First-principles data

## Cu4Au3Zn2 (P-1)
DFT (r2SCAN) results
states at Fermi level with spin-orbit coupling: 0.28 per eV per atom

## YAgAu intermetallic (P4/mmm, no. 123)
DFT (r2SCAN) results
states at Fermi level with spin-orbit coupling: 0.36 per eV per atom

## CaY2Au4Zn intermetallic (R-3m, no. 166)
DFT (r2SCAN) results
states at Fermi level with spin-orbit coupling: 0.53 per eV per atom

## SrIrAl6 (P4/mmm)
DFT (r2SCAN) results
states at Fermi level with spin-orbit coupling: 0.33 per eV per atom

## scandium indium uranium telluride (Sc2In3UTe6) (C2/m, no. 12)
r²SCAN+rVV10 results
states at Fermi level with spin-orbit coupling: 0.05 per eV per atom

## CrPt6Cu5 (Immm)
DFT (r2SCAN) results
states at Fermi level with spin-orbit coupling: 0.62 per eV per atom
cohesive energy with spin-orbit coupling: 4.70 eV/atom

## Nd3Ir intermetallic (Pnma, no. 62)
DFT (r2SCAN) results
remark: 4f levels left out
states at Fermi level with spin-orbit coupling: 0.92 per eV per atom

## bismuth gold telluride (BiAuTe) (P3m1, no. 156)
r²SCAN+rVV10 results
states at Fermi level with spin-orbit coupling: 0.39 per eV per atom